Computed values

Task: estimate the PBEsol+DMFT result for orthorhombic Cu₃Pt₂Co in Cmcm.
Answer: electronic heat capacity coefficient γ 37.992 mJ/(mol K²)

Task: estimate the PBEsol+DMFT result for tetragonal NiPt₂Mg in I4/mmm.
Answer: electronic heat capacity coefficient γ 26.856 mJ/(mol K²)

Task: estimate the PBEsol+DMFT result for tetragonal Fe₂V₃ in P4/mmm.
Answer: electronic heat capacity coefficient γ 29.390 mJ/(mol K²)

Task: estimate the PBEsol+DMFT result for a (101)-oriented tetragonal Ni₈V surface in I4/mmm (slab thickness = 9.4 Å).
Answer: electronic heat capacity coefficient γ 76.716 mJ/(mol K²)

Q: What does PBEsol+DMFT give for rhombohedral BiFeLa₃ in R3m (+2% equibiaxial strain in (0001))?
A: The electronic heat capacity coefficient γ is 12.420 mJ/(mol K²).

Task: estimate the PBEsol+DMFT result for orthorhombic ZnTi₂N in Cmcm.
Answer: electronic heat capacity coefficient γ 6.116 mJ/(mol K²)

Q: What does PBEsol+DMFT give for hexagonal GaVCu₂O₄ in P6̄m2 (in the unit cell of Cu₂AlGaO₄)?
A: The electronic heat capacity coefficient γ is 38.016 mJ/(mol K²).

Q: What does PBEsol+DMFT give for tetragonal Co₄NbSc₃ in P4/mmm (remark: doubtful: the result may owe much to the strain of another method's geometry)?
A: The electronic heat capacity coefficient γ is 35.528 mJ/(mol K²).

Task: estimate the PBEsol+DMFT result for orthorhombic Nb₆TaZr in Amm2 (strained +1.2% in shear between [001] and [010]).
Answer: electronic heat capacity coefficient γ 31.992 mJ/(mol K²)

Task: estimate the PBEsol+DMFT result for a (100)-oriented tetragonal Ni₅Pt₄ surface in I4/mmm (slab thickness = 15.6 Å).
Answer: electronic heat capacity coefficient γ 92.97 mJ/(mol K²)

Task: estimate the PBEsol+DMFT result for trigonal Ti₂SeS in P3̄m1.
Answer: electronic heat capacity coefficient γ 8.872 mJ/(mol K²)

Task: estimate the PBEsol+DMFT result for Nb3SeS in Cmcm.
Answer: electronic heat capacity coefficient γ 4.350 mJ/(mol K²)

Task: estimate the PBEsol+DMFT result for TaPd2P2 in P-3m1 (on the lattice of ZrPd2P2).
Answer: electronic heat capacity coefficient γ 5.520 mJ/(mol K²)

Q: What does PBEsol+DMFT give for tetragonal Pt₂TiHfCa in I4̄m2?
A: The electronic heat capacity coefficient γ is 6.945 mJ/(mol K²).

Task: estimate the PBEsol+DMFT result for tetragonal Al₃Ni₄La₂Si in P4̄m2.
Answer: electronic heat capacity coefficient γ 20.32 mJ/(mol K²)

Task: estimate the PBEsol+DMFT result for orthorhombic Ir₆FeCr in Pmma (2/2 superlattice) (remark: not the ground state).
Answer: electronic heat capacity coefficient γ 35.320 mJ/(mol K²)